First-principles data

## rhombohedral PbHgI2 (R3m)
r2SCAN+rVV10 results
electron DOS mass m_de: 0.33 m₀
effective DOS N_c (T = 300 K): 4.8e+18 cm⁻³
energy offset of the second conduction band from the first: 0.87 eV
m_h*: 0.53 m₀
hole DOS effective mass: 0.51 m₀
VB effective density of states at 300 K: 9.1e+18 cm⁻³